Within r²SCAN+rVV10, BiPtSe in P213 is found to have a magnetic moment of 0.00 μB per formula unit.
Within HSE06, sodium silver antimonide (NaAgSb2) in P212121, No. 19 is found to have a magnetic moment of 0.00 μB per formula unit.
Within optB86b-vdW, Th2N2Te in I4/mmm is found to have a magnetic moment of 0.00 μB per formula unit.
intermetallic MnFe in Pm-3m, No. 221 was studied in WC (remark: other calculations of this phase find no net moment), where its magnetic moment equals 3.02 μB per formula unit.
Hg3FeO3F3 in P1 was studied in PBE+U, where its magnetic moment equals 0.00 μB per formula unit.
Within r2SCAN, scandium gallium oxide (ScGaO) in P4/nmm, No. 129 is found to have a magnetic moment of 0.00 μB per formula unit.
V3Fe8CdO16 in Pmm2 was studied in PBE+U (remark: another spin order may be lower), where its magnetic moment equals 3.00 μB per formula unit.
Within r2SCAN, Cu4TaO4 in P1 (remark: the magnetic order is undecided) is found to have a magnetic moment of 0.04 μB per formula unit.
Within PBEsol, cadmium cobalt sulfide (CdCoS2) in R3m, No. 160 (remark: other calculations of this phase find no net moment) is found to have a magnetic moment of 1.83 μB per formula unit.
TaFeCoGa in F-43m was studied in MS2 (remark: other calculations of this phase find no net moment), where its magnetic moment equals 1.0 μB per formula unit.
Within r²SCAN+rVV10, Sc8Co2Ru in C2/m is found to have a magnetic moment of 0.00 μB per formula unit.
CaV2O6 in C2/m was studied in r²SCAN+rVV10, where its magnetic moment equals 0.00 μB per formula unit.
Within PBEsol, intermetallic VCo2Sn in Fm-3m, No. 225 is found to have a magnetic moment of 2.94 μB per formula unit.
Within r²SCAN+rVV10, potassium gold scandium iodide (K2AuScI6) in P4/mmm, No. 123 is found to have a magnetic moment of 0.00 μB per formula unit.
iron bismuth oxide (FeBiO4) in Cmmm, No. 65 was studied in PBEsol+U (remark: other calculations of this phase find no net moment), where its magnetic moment equals 5.01 μB per formula unit.
Ca2Pd12Cd2BN in P-4m2, No. 115 was studied in r2SCAN, where its magnetic moment equals 0.00 μB per formula unit.
Co3RuGeSi3 in R3 was studied in PW91 (remark: another spin order may be lower), where its magnetic moment equals 0.95 μB per formula unit.
manganese niobium nitride (MnNbN) in P4/nmm, No. 129 was studied in r2SCAN, where its magnetic moment equals 0.00 μB per formula unit.
intermetallic EuCdBi2 in I4/mmm, No. 139 was studied in r2SCAN, where its magnetic moment equals 0.00 μB per formula unit.
Within r2SCAN, beryllium manganese fluoride (BeMnF6) in P21/c, No. 14 (remark: the magnetic order is undecided) is found to have a magnetic moment of 3.00 μB per formula unit.
Within r²SCAN+U, SrMn(CO3)2 in P63/m is found to have a magnetic moment of 0.00 μB per formula unit.
Within r2SCAN, silver nickel gallium fluoride (AgNiGaF6) in P-31c, No. 163 is found to have a magnetic moment of 2.00 μB per formula unit.
Within revPBE+D3, ilmenite NiTiO3 (remark: D3 may have made this false; in its own antiferromagnetic order) is found to have a magnetic moment of 0.00 μB per formula unit.
intermetallic TiNbCu2 in P4/nmm, No. 129 was studied in r2SCAN, where its magnetic moment equals 0.00 μB per formula unit.